Calculated properties

* β-Li₃N: DFT-PBEsol conventional cell volume (8 atoms) 67.41 Å³, volume per atom 8.427 Å³
* PdSnSb₂ [Cmmm, No. 65]: DFT-r2SCAN cell volume (Z = 2) 197.4 Å³
* Au₂AgCu₂In [P-6m2, No. 187]: DFT-r2SCAN unit-cell volume 96.91 Å³, number of atoms in the cell 6
* YInS₃ [Cmc2₁, No. 36]: HSE06+D3 cell volume V (20 atoms) 496.0 Å³
* Ba₂SrCr₂O₇ [I4/mmm, No. 139]: PBE+U volume of the unit cell 330.2 Å³, number of atoms in the cell 24
* MoFe2Al [I4/mmm]: DFT-PBE cell volume (Z = 2) 101.9 Å³
* Sr₁₆HgCo₇Te₈O₄₈ [P-1, No. 2]: r2SCAN+U unit cell volume (80 atoms) 1027 Å³, volume per atom 12.84 Å³
* W2MoReS8 [Pmm2]: r2SCAN+rVV10 unit cell volume 216.8 Å³, number of formula units Z 1, volume per atom 18.06 Å³